Calculated properties

[r2SCAN] Bi2O2S in I4/mmm: calculated least direct gap slope with log volume = -0.19 eV, hydrostatic bulk modulus = 90.8 GPa
[r2SCAN] Sn3O4 in Pbam, #55: calculated least direct gap slope with log volume = 5.88 eV
[r2SCAN] Ba3InRuIrO9 in P6_3mc, #186: calculated least direct gap slope with log volume = -1.13 eV, log moment slope with log volume = 2.34, hydrostatic bulk modulus = 128 GPa
[r2SCAN+U] A-site-ordered perovskite HoCu3Fe4O12 in Im-3, #204 (remark: 4f levels left out; 4f moments left out): calculated least direct gap slope with log volume = 1.72 eV, log moment slope with log volume = 0.14, hydrostatic bulk modulus = 213 GPa
[r2SCAN] CaSiN2 in Pna21: calculated least direct gap slope with log volume = -7.10 eV, hydrostatic bulk modulus = 129 GPa
[r2SCAN+rVV10] SnGeS2 in P2_1/m, #11: calculated least direct gap slope with log volume = 6.71 eV, hydrostatic bulk modulus = 27.5 GPa
[r2SCAN+rVV10] C12H28N6NiO6 in P-1, #2: calculated least direct gap slope with log volume = 1.92 eV, hydrostatic bulk modulus = 16.5 GPa
[r2SCAN+rVV10] CuSe6F2 in P-1, #2: calculated least direct gap slope with log volume = 1.84 eV, log moment slope with log volume = 0.12, hydrostatic bulk modulus = 17.8 GPa